triclinic C28H24O4S4 (P-1) by r²SCAN+rVV10 -> effective electron mass at 21° to the [10−1] direction 3.4 mₑ, effective electron mass at 12° to the [1−11] direction 6.9 mₑ, electron effective mass at 16° from the b axis 13 mₑ
monoclinic C4H6O4 (P21/c) by r²SCAN+rVV10 -> effective electron mass at 6° to the [10−1] direction 2.4 mₑ, electron effective mass along [010] 6.2 mₑ, [101]-direction electron mass 14 mₑ
CsUCl4 (C2/c) by r²SCAN+U -> me* along c 0.12 mₑ
orthorhombic TiRb2F5 (Immm) by r²SCAN+U -> me* along a 5.1 mₑ
triclinic Li4Mn3SbP4O16 (P1) by r²SCAN+U -> me* at 17° from a 7.1 mₑ, electron effective mass at 17° from the b axis 9.2 mₑ
triclinic TiCsPS5 (P-1) by r²SCAN+rVV10 -> electron effective mass along [010] 1.1 mₑ
monoclinic CoCuS2 (P21/m) by r2SCAN -> conduction-band effective mass at 5° from the normal to the (001) plane 0.49 mₑ, electron effective mass along [010] 0.56 mₑ, me* at 5° from a 0.65 mₑ
monoclinic PmNdBr3 (C2/m) by r²SCAN+rVV10 -> electron effective mass along [010] 0.80 mₑ, conduction-band effective mass at 8° from the normal to the (001) plane 1.8 mₑ, me* at 8° from a 6.2 mₑ